| Formula | Space group | System | Functional | Remark | Result |
|---|---|---|---|---|---|
| CaMg₂As₂(0001) with a trigonal La₂O₃(0001) overlayer | - | - | r2SCAN+rVV10 with HSE06 band edges | - | valence band discontinuity ΔE_v (positive if higher in La₂O₃) -2.88 eV; conduction band discontinuity ΔE_c (positive if higher in La₂O₃) 0.55 eV |
| V4MnFe3 | P4/mmm | - | r²SCAN | - | resistivity–mean free path product along the worst axis 21.3 ×10⁻¹⁶ Ω m²; transport spin polarisation 71 % |
| V3WIr4 | Cmmm | - | r²SCAN | - | d(log moment)/d(log volume) 9.12; B 305 GPa |
| Ti-Ta-Mo-Ru compound TiTaMoRu | #99 | - | r²SCAN | - | average net Bader charge per Ti atom 1.28 e; average net Bader charge per Ta atom 0.88 e; average net Bader charge per Mo atom -0.79 e; average net Bader charge per Ru atom -1.37 e |
| C₁₄H₁₃N₅O₅ | #2 | - | r2SCAN+rVV10 | - | hole effective mass at 15° from the c* axis 1.1 mₑ; effective hole mass at 8 degrees from the direction perpendicular to the a–c plane 12 mₑ; m* of holes at 14° from the a-axis 32 mₑ |
| Mg3MoN4 | Pmn21 | Al on Mg's site, site 4b at 0.25 0.33 0.5 | r2SCAN with HSE06 band edges | further charges may be stable | unpaired electron count at charge +1 0.00; unpaired electron count at charge 0 1 |
| RbAgPaSe3 | Cmcm | - | r2SCAN+rVV10 | - | largest sphere-integrated spin magnetic moment 1.00 Bohr magnetons |
| barium gold tin antimonide (Ba₂Au₆SnSb) | #12 | - | r²SCAN | - | real relative permittivity (n² − k²) at 633 nm -6.7; imaginary part of the dielectric function at 633 nm 12 |
| Sr-Mg-Cu compound Sr₂Mg₃Cu₂ | #12 | - | r²SCAN | - | ħω_p 4.44 eV; Fermi velocity v_F (rms) 6.41 ×10⁵ m/s; product of resistivity and mean free path 17.2 ×10⁻¹⁶ Ω m²; plasma frequency along the direction where it is lowest 3.76 eV; largest principal plasma frequency 5.24 eV; resistivity–mean free path product along the best axis 13.4 ×10⁻¹⁶ Ω m² |
| strontium palladium arsenide (SrPd₂As₂) | #139 | - | r²SCAN | - | magnetic moment 0.0 μB per atom |
| zinc telluride (ZnTe) | #181 | +0.75% uniaxial strain parallel to [0001] | HSE06 | - | lowest optical phonon frequency at Γ (imaginary shown as negative) 50.88 cm^-1 |
| strontium zinc silicide (Sr₂Zn₂Si) | #12 | - | r²SCAN | - | shortest Zn–Si distance 2.50 Å; shortest Sr–Zn distance 3.20 Å; shortest Sr–Si distance 3.25 Å |
| niobium vanadium carbide (Nb₄VC₅) | #87 | - | r²SCAN | - | atomic volume 11 Å³ per atom |
| Sr5Ta4O15 | P-3c1 | - | r²SCAN | - | energy separation between the two highest valence bands 0.00 eV |
| Ag4Al | P213 | - | r²SCAN | - | volume-specific absorption cross-section σ_abs/V of a small sphere in H₂O (400–700 nm) 14 μm²/μm³; volume-specific absorption cross-section σ_abs/V of a small sphere in H₂O (700–1350 nm) 3.3 μm²/μm³ |
| FeEu₂SbO₆ | #12 | - | r2SCAN+U | - | Eu-projected spin moment magnitude from a calculation with spin-orbit coupling 6.36 Bohr magnetons; Fe-projected spin moment magnitude from a calculation with spin-orbit coupling 3.49 Bohr magnetons; net spin moment with SOC 8.96 μB per formula unit |